[PBE with harmonic transition-state theory and trapping] H in Al containing 2500 ppm Sc at 105 °C: log₁₀[Φ/(mol m⁻¹ s⁻¹ Pa^(−1/2))] = -18.56